[DFT (r2SCAN)] GdRuSn (space group P4/nmm): highest magnetic moment on any atom = 7.14 Bohr magnetons, μ_0M = 0.00 T, absolute value of the spin polarization at E_F = 0.00 %, lowest energy among non-FM spin configurations, referenced to FM = -5 meV per magnetic atom
[DFT (r2SCAN)] orthorhombic Nb2V5Cu3 (space group #51): highest magnetic moment on any atom = 1.50 Bohr magnetons, μ_0M = 0.00 T, absolute value of the spin polarization at E_F = 0.00 %
[DFT (r2SCAN)] Ce5CO4 (space group I4/m) (remark: the magnetic order is undecided): highest magnetic moment on any atom = 0.75 Bohr magnetons, μ_0M = 0.00 T, absolute value of the spin polarization at E_F = 0.00 %
[hybrid DFT (HSE06)] orthorhombic Ca2Cu5Co4AuGe4O24 (space group #16): highest magnetic moment on any atom = 0.74 Bohr magnetons, μ_0M = 0.06 T
[DFT (r2SCAN)] cubic Fe2CoBe (space group #216): highest magnetic moment on any atom = 2.61 Bohr magnetons, μ_0M = 1.78 T, absolute value of the spin polarization at E_F = 55 %, lowest energy among non-FM spin configurations, referenced to FM = 108 meV per magnetic atom
[r2SCAN+U+rVV10] monoclinic MnRhO2(SeO3) (space group #14): highest magnetic moment on any atom = 3.35 Bohr magnetons, μ_0M = 0.00 T, lowest energy among non-FM spin configurations, referenced to FM = -26 meV per magnetic atom
[DFT (r2SCAN)] orthorhombic Ir3O5 (space group #31) (remark: the magnetic order is undecided): highest magnetic moment on any atom = 0.62 Bohr magnetons, μ_0M = 0.00 T, absolute value of the spin polarization at E_F = 0.00 %, lowest energy among non-FM spin configurations, referenced to FM = -3 meV per magnetic atom
[DFT (r2SCAN)] orthorhombic Zn2Ru2O5 (space group #31): highest magnetic moment on any atom = 1.01 Bohr magnetons, μ_0M = 0.01 T, absolute value of the spin polarization at E_F = 24 %
[r2SCAN+rVV10] trigonal CoAlCrBSe6 (space group #143) (remark: the magnetic order is undecided): highest magnetic moment on any atom = 3.16 Bohr magnetons, μ_0M = 0.17 T, absolute value of the spin polarization at E_F = 32 %, lowest energy among non-FM spin configurations, referenced to FM = 0.0 meV per magnetic atom
[DFT (r2SCAN)] Ta3Cr3N (space group Fd-3m): highest magnetic moment on any atom = 0.78 Bohr magnetons, μ_0M = 0.09 T, absolute value of the spin polarization at E_F = 54 %
[DFT (r2SCAN)] hexagonal Y5Co19P12 (space group #189): highest magnetic moment on any atom = 1.43 Bohr magnetons, μ_0M = 0.24 T, absolute value of the spin polarization at E_F = 74 %, lowest energy among non-FM spin configurations, referenced to FM = 8 meV per magnetic atom
[r2SCAN+U+rVV10] triclinic FeReF7 (space group #2): highest magnetic moment on any atom = 4.08 Bohr magnetons, μ_0M = 0.00 T, lowest energy among non-FM spin configurations, referenced to FM = -120 meV per magnetic atom
[r2SCAN+U] rhombohedral LiCu2FeAl2O6 (space group #166): highest magnetic moment on any atom = 3.94 Bohr magnetons, μ_0M = 0.00 T, lowest energy among non-FM spin configurations, referenced to FM = -3 meV per magnetic atom
[DFT (r2SCAN)] tetragonal Sr3Sc2Ir2O12 (space group #86): highest magnetic moment on any atom = 1.06 Bohr magnetons, μ_0M = 0.00 T, lowest energy among non-FM spin configurations, referenced to FM = -119 meV per magnetic atom
[DFT (r2SCAN)] MnAu5 (space group P-3m1): highest magnetic moment on any atom = 4.05 Bohr magnetons, μ_0M = 0.00 T, absolute value of the spin polarization at E_F = 0.00 %, lowest energy among non-FM spin configurations, referenced to FM = -25 meV per magnetic atom
[r2SCAN+rVV10] triclinic Hf6O12(O2) (space group #2): highest magnetic moment on any atom = 0.58 Bohr magnetons, μ_0M = 0.00 T